Simulation summary

Crystal & Symmetry & Theory & Result \\
\hline
BiY$_{5}$Se$_{4}$ & #12 & r²SCAN+rVV10 & volume of the unit cell (Z = 2) 501.2 Å³; volume per atom 25.06 Å³ \\
KSe & #194 & optPBE-vdW & volume of the unit cell (8 atoms) 276.4 Å³ \\
1:2 ordered perovskite Nb$_{2}$MgBa$_{3}$O$_{9}$ & - & r2SCAN meta-GGA & volume of the unit cell (15 atoms) 205.4 Å³ \\
Os$_{5}$W$_{2}$SiB$_{2}$ & #127 & GGA-PBE & volume of the unit cell 252.6 Å³; number of formula units Z 2; volume per atom 12.63 Å³ \\
InPt$_{5}$P & #123 & r²SCAN+rVV10 & volume of the unit cell 109.4 Å³; number of atoms in the cell 7 \\
Pb$_{3}$P$_{6}$O$_{6}$N$_{8}$ & #147 & r2SCAN meta-GGA & volume of the unit cell (Z = 1) 285.0 Å³ \\
rutile WO$_{2}$ & - & GGA-PBEsol & volume of the unit cell 66.01 Å³; number of formula units Z 2 \\
γ-PdCl$_{2}$ & - & HSE06+D3 & volume of the unit cell 129.2 Å³; number of atoms in the cell 6 \\
MnTe2 & Pa-3 & PET-OMat-S (machine-learned potential) & volume of the unit cell 257.0 Å³; number of formula units Z 4 \\
ZrMn$_{2}$CdO$_{6}$ & #146 & GGA-PBEsol & volume of the unit cell (hexagonal axes, 30 atoms) 334.4 Å³; volume per atom 11.15 Å³ \\
SnIn$_{2}$Cu$_{6}$Sb & #187 & r2SCAN meta-GGA & volume of the unit cell 171.3 Å³; number of formula units Z 1; volume per atom 17.13 Å³ \\
ZnCaOSe & #62 & r2SCAN meta-GGA & volume of the unit cell (Z = 4) 304.0 Å³ \\
SnAlMo$_{4}$C$_{2}$ & #187 & GGA-PBEsol & volume of the unit cell (Z = 1) 110.3 Å³ \\
TaHf$_{2}$C$_{2}$N & #164 & r2SCAN meta-GGA & volume of the unit cell 140.5 Å³; number of formula units Z 2 \\
A15 Zr3Au & Pm-3n & r2SCAN meta-GGA & volume of the unit cell (8 atoms) 167.1 Å³; volume per atom 20.89 Å³ \\
In3GaAlP5 & Cm, #8 & DFT-LDA & volume of the unit cell 454.6 Å³; number of formula units Z 2 \\
PtCs$_{2}$Cl$_{3}$F$_{3}$ & #42 & GGA-PBEsol & volume of the unit cell (36 atoms) 922.5 Å³ \\
Sr$_{2}$BaBN$_{3}$ & #123 & r2SCAN meta-GGA & volume of the unit cell (Z = 1) 133.6 Å³ \\
GaHg$_{2}$CuS$_{4}$ & #39 & GGA-PBEsol & volume of the unit cell (32 atoms) 689.6 Å³; volume per atom 21.55 Å³ \\
ZrTe2 & P-3m1 & rVV10 & volume of the unit cell 93.46 Å³; number of formula units Z 1 \\
MoCoIr2 & P4/mmm & r2SCAN meta-GGA & volume of the unit cell 53.92 Å³; number of formula units Z 1 \\
Lu2O2S & P-3m1 & MACE-MPA-0 (machine-learned potential) & volume of the unit cell 76.51 Å³; number of atoms in the cell 5 \\
Bi$_{2}$Sc$_{6}$SbSe$_{3}$ & #12 & r²SCAN+D3(BJ)+SOC & volume of the unit cell (24 atoms) 547.0 Å³ \\
Cu$_{6}$AsN & #225 & BLYP & volume of the unit cell (32 atoms) 624.5 Å³ \\
HfY$_{5}$ & #65 & r2SCAN meta-GGA & volume of the unit cell 371.5 Å³; number of atoms in the cell 12 \\
WCr$_{3}$Ta$_{4}$N$_{4}$ & #107 & HSE06 hybrid DFT & volume of the unit cell 270.2 Å³; number of formula units Z 2 \\
LiI & #225 & GGA-PBE & volume of the unit cell 218.0 Å³; number of atoms in the cell 8 \\
TaBi$_{3}$O$_{7}$ & #20 & r2SCAN meta-GGA & volume of the unit cell 655.2 Å³; number of formula units Z 4; volume per atom 14.89 Å³ \\
LiNiSbO4 & Imma, #74 & r²SCAN+U & volume of the unit cell 313.3 Å³; number of atoms in the cell 28 \\
Bi2MgO6 & P42/mnm & r2SCAN meta-GGA & volume of the unit cell (18 atoms) 229.0 Å³ \\
La$_{3}$SbSe$_{2}$ & #71 & r²SCAN+rVV10 & volume of the unit cell 364.2 Å³; number of atoms in the cell 12 \\
CmSBr & #59 & r²SCAN+rVV10 & volume of the unit cell 180.8 Å³; number of atoms in the cell 6 \\